r²SCAN+SOC run on GaScN2 in P3m1, trigonal, in the unit cell of ScInN2 finished: mean electron effective mass = 0.18 m_e
PBE+SOC run on zinc-blende beryllium telluride, uniaxial [111] strain of +1% finished: mean electron effective mass = 0.36 m_e
r²SCAN+rVV10 run on Na2PbF6 in P-31m finished: mean electron effective mass = 0.99 m_e
r²SCAN+rVV10 run on HgCuSI in Pna21, orthorhombic finished: mean electron effective mass = 0.25 m_e